{"formula": "ZrRh2Li", "sg": "P4/mmm", "xc": "HSE12", "unit cell volume [Å³]": 58.88, "number of atoms in the cell": 4}
{"formula": "Al7Pb", "sg": "R-3m, No. 166", "xc": "DFT (r2SCAN)", "unit-cell volume (hexagonal axes, Z = 3) [Å³]": 443.4, "volume per atom [Å³]": 18.47}
{"formula": "W2FeNaO8", "sg": "P2/c, No. 13", "xc": "PBE+U", "volume of the unit cell (24 atoms) [Å³]": 296.4}
{"formula": "Sc4B3C", "sg": "R-3m, No. 166", "xc": "DFT (r2SCAN)", "volume of the conventional unit cell (hexagonal axes) [Å³]": 659.0, "number of atoms in the cell": 48, "volume per atom [Å³]": 13.73}
{"formula": "FeRh5", "sg": "P4/mmm, No. 123", "xc": "SevenNet-0 (machine-learned potential)", "unit cell volume [Å³]": 83.20, "number of formula units Z": 1}
{"formula": "SnCd2O4", "sg": "Pbam, No. 55", "xc": "vdW-DF3-opt2", "cell volume V [Å³]": 179.2, "number of atoms in the cell": 14}
{"formula": "Cu2HgPbTe4", "sg": "I-42m", "xc": "PET-OMAD-S (machine-learned potential)", "unit cell volume [Å³]": 486.8, "number of formula units Z": 2}
{"formula": "ordered YTe0.5S0.5", "sg": "P63/mmc, No. 194", "xc": "BEEF-vdW", "conventional cell volume (8 atoms) [Å³]": 200.8}
{"formula": "SnPt4Sc5", "sg": "P4/mmm, No. 123", "xc": "PET-OMat-S (machine-learned potential)", "conventional cell volume (Z = 1) [Å³]": 191.3, "volume per atom [Å³]": 19.13}
{"formula": "SnSrLi2S4", "sg": "I-42m, No. 121", "xc": "PBE+D3(BJ)", "unit-cell volume (16 atoms) [Å³]": 350.0}
{"formula": "Cu4Hf3Si2", "sg": "P-62m, No. 189", "xc": "DFT (r2SCAN)", "cell volume V (9 atoms) [Å³]": 134.5}
{"formula": "IrSi", "sg": "P213, No. 198", "xc": "PET-MAD-S 1.6 (machine-learned potential)", "unit cell volume [Å³]": 106.7, "number of formula units Z": 4}
{"formula": "Co2Fe3Ca", "sg": "P6/mmm, No. 191", "xc": "DFT (r2SCAN)", "unit cell volume [Å³]": 88.62, "number of formula units Z": 1, "volume per atom [Å³]": 14.77}
{"formula": "RuVNbC", "sg": "P-6m2, No. 187", "xc": "SCAN+rVV10", "conventional cell volume (Z = 2) [Å³]": 99.35, "volume per atom [Å³]": 12.42}
{"formula": "MgIn2Ga", "sg": "Amm2", "xc": "DFT (r2SCAN)", "unit cell volume (16 atoms) [Å³]": 380.2}
{"formula": "TiPtNi2", "sg": "P4/mmm", "xc": "DFT-LDA", "unit cell volume (Z = 1) [Å³]": 48.62}